DFT results

Task: estimate the vdW-DF3-opt2 result for ScGeTe3 in R-3.
Answer: unit cell volume (hexagonal axes, 30 atoms) 913.8 Å³

Task: estimate the r2SCAN result for Ca8Pd2Rh3 in Cmmm, #65.
Answer: unit cell volume 667.9 Å³ and number of formula units Z 2

Task: estimate the r2SCAN result for Ge2Nd2Pd5 in P4/mmm, #123.
Answer: unit cell volume (Z = 1) 166.9 Å³

Q: What does r2SCAN give for Hf3O12Sc4 in P-1, #2?
A: The unit cell volume is 441.2 Å³ and the number of atoms in the cell is 38.

Q: What does PBEsol give for Ti2MoCoIr2Si3 in Amm2?
A: The unit cell volume (Z = 2) is 245.2 Å³.

Task: estimate the LDA result for CZn2 in P63/mmc, #194.
Answer: unit cell volume 79.96 Å³ and number of formula units Z 2

Task: estimate the PBE result for Bi2O2Sr2Te3 in C2/m, #12.
Answer: unit cell volume (Z = 2) 525.6 Å³

Task: estimate the revPBE result for Gd5Si3 in P63/mcm, #193.
Answer: unit cell volume 417.3 Å³ and number of formula units Z 2

Task: estimate the PBEsol result for Pt4SeS3 in Pm-3m.
Answer: unit cell volume (8 atoms) 128.0 Å³

Q: What does r2SCAN+rVV10 give for CdCs3I5 in Pnma, #62?
A: The unit cell volume is 1720 Å³, the number of formula units Z is 4 and the volume per atom is 47.78 Å³.

Task: estimate the vdW-DF-cx result for CrB-type BMn.
Answer: unit cell volume (8 atoms) 65.43 Å³

Q: What does r2SCAN give for In32LuO72Sc15 in P3, #143?
A: The unit cell volume (120 atoms) is 1494 Å³ and the volume per atom is 12.45 Å³.

Q: What does r2SCAN give for Na2GeSiS4 in Pmn21?
A: The unit cell volume is 381.0 Å³ and the number of formula units Z is 2.

Task: estimate the r2SCAN result for Al5SnSr4 in Amm2, #38.
Answer: unit cell volume (20 atoms) 616.6 Å³

Task: estimate the WC result for NiPdSi2 in P21/m, #11.
Answer: unit cell volume 214.6 Å³, number of atoms in the cell 16 and volume per atom 13.41 Å³

Task: estimate the rSCAN result for ordered Ge0.25Si0.75 in P-4m2, #115.
Answer: unit cell volume (4 atoms) 82.88 Å³ and volume per atom 20.72 Å³

Q: What does r2SCAN+rVV10 give for MoO5Zr in P21/c, #14?
A: The unit cell volume (Z = 4) is 355.6 Å³.

Task: estimate the RPBE result for brownmillerite Co2O5Sr2 in Ima2, #46.
Answer: unit cell volume 498.6 Å³, number of atoms in the cell 36 and volume per atom 13.85 Å³

Q: What does PBEsol give for Al3GaN7Sc3 in R3m, #160?
A: The unit cell volume (hexagonal axes, Z = 3) is 408.0 Å³.

Task: estimate the PBEsol result for Pb2S2SeZn in Cmc21, #36.
Answer: unit cell volume 666.6 Å³ and number of atoms in the cell 24

Q: What does PBE give for BaOSSr in R3m, #160?
A: The unit cell volume (hexagonal axes, Z = 3) is 298.5 Å³.

Task: estimate the PBEsol result for AgCa3Ga2 in P4/mmm, #123.
Answer: unit cell volume (Z = 1) 142.5 Å³

Q: What does GFN1-xTB (tight binding) give for ordered WSe1.5S0.5 in Cm, #8?
A: The unit cell volume (12 atoms) is 218.9 Å³.

Q: What does r2SCAN+rVV10 give for MnNi3S4 in P-43m, #215?
A: The unit cell volume (Z = 1) is 130.9 Å³ and the volume per atom is 16.37 Å³.